Calculated properties

tetragonal Cd₄SSe₂Te in P4/mmm, at 4.5 GPa by OFR2 → calculated bandgap energy 0.00 eV